formula	symmetry	functional	result
LiNiMnO₄	No. 74	r2SCAN meta-GGA	cell volume V (Z = 4) 262.6 Å³; volume per atom 9.380 Å³
strontium samarium oxide	No. 227	HSE06 hybrid DFT	cell volume V 998.5 Å³; number of atoms in the cell 56
zinc antimonate	No. 162	r2SCAN meta-GGA	cell volume V (Z = 1) 104.7 Å³
Zn₄As	No. 221	PET-OMAD-S (machine-learned potential)	cell volume V (Z = 1) 110.2 Å³
ZrCu2Ge	Fm-3m	PET-OMAD-S (machine-learned potential)	cell volume V 235.2 Å³; number of formula units Z 4
defect chalcopyrite cadmium indium telluride	No. 82	AM05	cell volume V 490.0 Å³; number of formula units Z 2; volume per atom 35.00 Å³
SiSO	No. 24	r2SCAN meta-GGA	cell volume V 221.5 Å³; number of atoms in the cell 12; volume per atom 18.46 Å³
InAl₄N₅	No. 166	DFT (PBEsol)	cell volume V (hexagonal axes) 273.9 Å³; number of formula units Z 3; volume per atom 9.131 Å³